Calculated properties

Compound & Space group & Functional & Wavenumber shift per unit pressure of the highest-lying mode [cm-1/GPa] & Mode gamma of the highest-energy phonon & Minimum Grüneisen coefficient of vibrational modes with wavenumbers of at least 50 cm-1 & Bulk modulus (K) [GPa] & expt. \\
\hline
Ba$_2$LaSbO$_6$ & C2/m & r2SCAN & 7.2 & 1.28 & 0.38 & 128 & - \\
Mg2GeO4 & Pnma & r2SCAN & 5.2 & 0.78 & -0.4 & 121 & bulk modulus 122.6 GPa (olivine, 298 K) \\